Computed values

r2SCAN gives tetragonal SnBa4Sb [#141] an energy above hull (E_hull) of 25 meV atom⁻¹, a cohesive energy of the solid of 3.24 eV/atom, a density of states at the Fermi level of 0.33 per eV per atom, a bare Sommerfeld coefficient of 4.62 mJ/(mol K²), a theoretical density of 4.53 g/cm3 and a formation energy per atom including spin-orbit coupling of -0.920 eV/atom.

r2SCAN predicts that tetragonal InPd2Ba5 [#140] has an energy above hull (E_hull) of 0.0 meV atom⁻¹, a cohesive energy of the solid of 3.09 eV/atom, a density of states at the Fermi level of 0.63 per eV per atom, a bare Sommerfeld coefficient of 11.92 mJ/(mol K²) and a theoretical density of 5.47 g/cm3.

r2SCAN gives monoclinic CoLa2Si2 [#12] an energy above hull (E_hull) of 86 meV atom⁻¹, a cohesive energy of the solid of 5.01 eV/atom, a density of states at the Fermi level of 0.35 per eV per atom, a bare Sommerfeld coefficient of 4.15 mJ/(mol K²) and a theoretical density of 5.74 g/cm3.

r2SCAN predicts that tetragonal Al5CuMn4 [#123] has an energy above hull (E_hull) of 1 meV atom⁻¹, a cohesive energy of the solid of 3.78 eV/atom, a density of states at the Fermi level of 0.31 per eV per atom, a bare Sommerfeld coefficient of 7.3 mJ/(mol K²) and a theoretical density of 5.08 g/cm3.

r2SCAN predicts that Pt5Au [C2/m] has an energy above hull (E_hull) of 41 meV atom⁻¹, a cohesive energy of the solid of 5.26 eV/atom, a density of states at the Fermi level of 1.42 per eV per atom, a bare Sommerfeld coefficient of 20.16 mJ/(mol K²), a theoretical density of 20.76 g/cm3 and a formation energy per atom including spin-orbit coupling of 0.033 eV/atom.

r2SCAN gives orthorhombic Zn2AgLa [#63] an energy above hull (E_hull) of 18 meV atom⁻¹, a cohesive energy of the solid of 2.76 eV/atom, a density of states at the Fermi level of 0.61 per eV per atom, a bare Sommerfeld coefficient of 5.72 mJ/(mol K²) and a theoretical density of 7.52 g/cm3.

r2SCAN predicts that orthorhombic PdFe3Hf4 [#47] has an energy above hull (E_hull) of 88 meV atom⁻¹, a cohesive energy of the solid of 5.69 eV/atom, a density of states at the Fermi level of 0.54 per eV per atom, a bare Sommerfeld coefficient of 10.08 mJ/(mol K²), a theoretical density of 12.53 g/cm3 and a formation energy per atom including spin-orbit coupling of -0.260 eV/atom.

r2SCAN predicts that Ba4CeRh3O12 [C2/m] has an energy above hull (E_hull) of 0.0 meV atom⁻¹, a cohesive energy of the solid of 5.41 eV/atom, a density of states at the Fermi level of 0.31 per eV per atom, a bare Sommerfeld coefficient of 14.8 mJ/(mol K²) and a theoretical density of 6.78 g/cm3.

r2SCAN gives Rh14ZnAl [P4/mmm] an energy above hull (E_hull) of 48 meV atom⁻¹, a cohesive energy of the solid of 5.24 eV/atom, a density of states at the Fermi level of 0.96 per eV per atom, a bare Sommerfeld coefficient of 36.2 mJ/(mol K²) and a theoretical density of 11.61 g/cm3.

r2SCAN predicts that orthorhombic Ga5Rh2Mg [#71] has an energy above hull (E_hull) of 97 meV atom⁻¹, a cohesive energy of the solid of 3.76 eV/atom, a density of states at the Fermi level of 0.33 per eV per atom, a bare Sommerfeld coefficient of 6.24 mJ/(mol K²) and a theoretical density of 7.57 g/cm3.

r2SCAN predicts that monoclinic Pt3MoW [#12] has an energy above hull (E_hull) of 93 meV atom⁻¹, a cohesive energy of the solid of 6.38 eV/atom, a density of states at the Fermi level of 0.65 per eV per atom, a bare Sommerfeld coefficient of 7.70 mJ/(mol K²), a theoretical density of 18.79 g/cm3 and a formation energy per atom including spin-orbit coupling of -0.240 eV/atom.

r2SCAN predicts that hexagonal Ga3Cu2Eu [#191] has an energy above hull (E_hull) of 20 meV atom⁻¹, a cohesive energy of the solid of 3.47 eV/atom, a density of states at the Fermi level of 0.39 per eV per atom, a bare Sommerfeld coefficient of 5.46 mJ/(mol K²) and a theoretical density of 7.99 g/cm3.

r2SCAN gives Ni4SnSe8 [F-43m] an energy above hull (E_hull) of 88 meV atom⁻¹, a cohesive energy of the solid of 3.52 eV/atom, a density of states at the Fermi level of 0.48 per eV per atom, a bare Sommerfeld coefficient of 14.7 mJ/(mol K²), a theoretical density of 5.88 g/cm3 and a formation energy per atom including spin-orbit coupling of -0.283 eV/atom.

r2SCAN gives orthorhombic PtCoMnNb [#47] an energy above hull (E_hull) of 155 meV atom⁻¹, a cohesive energy of the solid of 5.34 eV/atom, a density of states at the Fermi level of 0.60 per eV per atom, a bare Sommerfeld coefficient of 5.64 mJ/(mol K²), a theoretical density of 11.91 g/cm3 and a formation energy per atom including spin-orbit coupling of -0.327 eV/atom.

r2SCAN gives orthorhombic Ta11Co2Se8 [#58] an energy above hull (E_hull) of 2 meV atom⁻¹, a cohesive energy of the solid of 6.21 eV/atom, a density of states at the Fermi level of 0.42 per eV per atom, a bare Sommerfeld coefficient of 21.0 mJ/(mol K²), a theoretical density of 11.21 g/cm3 and a formation energy per atom including spin-orbit coupling of -0.632 eV/atom.

r2SCAN gives HfTi2InN [P4/mmm] an energy above hull (E_hull) of 51 meV atom⁻¹, a cohesive energy of the solid of 5.52 eV/atom, a density of states at the Fermi level of 0.49 per eV per atom, a bare Sommerfeld coefficient of 5.75 mJ/(mol K²), a theoretical density of 8.52 g/cm3 and a formation energy per atom including spin-orbit coupling of -0.941 eV/atom.

r2SCAN gives tetragonal Pd2CeGe2 [#139] an energy above hull (E_hull) of 0.0 meV atom⁻¹, a cohesive energy of the solid of 4.83 eV/atom, a density of states at the Fermi level of 0.57 per eV per atom, a bare Sommerfeld coefficient of 6.70 mJ/(mol K²) and a theoretical density of 8.69 g/cm3.

r2SCAN gives La4Ag2Au5 [P2/m] an energy above hull (E_hull) of 63 meV atom⁻¹, a cohesive energy of the solid of 4.20 eV/atom, a density of states at the Fermi level of 0.67 per eV per atom, a bare Sommerfeld coefficient of 17.4 mJ/(mol K²), a theoretical density of 10.41 g/cm3 and a formation energy per atom including spin-orbit coupling of -0.704 eV/atom.

r2SCAN gives Zr2Mn2C3 [C2/m] an energy above hull (E_hull) of 64 meV atom⁻¹, a cohesive energy of the solid of 6.35 eV/atom, a density of states at the Fermi level of 0.09 per eV per atom, a bare Sommerfeld coefficient of 1.54 mJ/(mol K²) and a theoretical density of 6.35 g/cm3.

r2SCAN+rVV10 predicts that orthorhombic PdBa3I2 [#71] has an energy above hull (E_hull) of 0.0 meV atom⁻¹, a cohesive energy of the solid of 3.61 eV/atom, a density of states at the Fermi level of 0.45 per eV per atom, a bare Sommerfeld coefficient of 6.30 mJ/(mol K²), a theoretical density of 5.23 g/cm3 and a formation energy per atom including spin-orbit coupling of -1.259 eV/atom.

r2SCAN gives tetragonal Y5BS4 [#87] an energy above hull (E_hull) of 5 meV atom⁻¹, a cohesive energy of the solid of 5.84 eV/atom, a density of states at the Fermi level of 0.27 per eV per atom, a bare Sommerfeld coefficient of 6.4 mJ/(mol K²) and a theoretical density of 4.62 g/cm3.

r2SCAN gives orthorhombic AuPd2Sr3 [#65] an energy above hull (E_hull) of 64 meV atom⁻¹, a cohesive energy of the solid of 3.46 eV/atom, a density of states at the Fermi level of 0.35 per eV per atom, a bare Sommerfeld coefficient of 4.98 mJ/(mol K²), a theoretical density of 7.11 g/cm3 and a formation energy per atom including spin-orbit coupling of -0.621 eV/atom.

r2SCAN+U gives monoclinic MnCu2NaCl6 [#15] an energy above hull (E_hull) of 34 meV atom⁻¹, a density of states at the Fermi level of 0.51 per eV per atom, a bare Sommerfeld coefficient of 12.1 mJ/(mol K²) and a theoretical density of 3.12 g/cm3.

r2SCAN predicts that Hf2CuB2 [Cmmm] has an energy above hull (E_hull) of 40 meV atom⁻¹, a cohesive energy of the solid of 6.47 eV/atom, a density of states at the Fermi level of 0.35 per eV per atom, a bare Sommerfeld coefficient of 4.15 mJ/(mol K²), a theoretical density of 11.6 g/cm3 and a formation energy per atom including spin-orbit coupling of -0.674 eV/atom.